First-principles data

compound, space group, method, result
BiPd5, "Cmme, #67", DFT-r2SCAN, convex hull distance ΔE_hull 10 meV per atom; cohesive energy Ec 3.98 eV per atom; N(EF) 0.56 per eV per atom; band value of the electronic specific heat coefficient 7.92 mJ/(mol K²); ρ 12.52 g/cm³; formation energy per atom including spin-orbit coupling -0.146 eV per atom
Cs5Sb2Br12, "C2/m, #12", r2SCAN+rVV10, convex hull distance ΔE_hull 78 meV per atom; cohesive energy Ec 2.81 eV per atom; N(EF) 0.34 per eV per atom; band value of the electronic specific heat coefficient 15.4 mJ/(mol K²); ρ 3.41 g/cm³; formation energy per atom including spin-orbit coupling -1.368 eV per atom
Al4FeSc, "Pmma, #51", DFT-r2SCAN, convex hull distance ΔE_hull 91 meV per atom; cohesive energy Ec 4.18 eV per atom; N(EF) 0.37 per eV per atom; band value of the electronic specific heat coefficient 5.22 mJ/(mol K²); ρ 3.59 g/cm³
In5Mg3, "Cm, #8", DFT-r2SCAN, convex hull distance ΔE_hull 61 meV per atom; cohesive energy Ec 2.19 eV per atom; N(EF) 0.38 per eV per atom; band value of the electronic specific heat coefficient 7.20 mJ/(mol K²); ρ 5.52 g/cm³